* monoclinic PbRb2S2 (space group P2_1/c): r²SCAN+rVV10 VBM-referenced center of mass of the occupied S 3p partial DOS -1.34 eV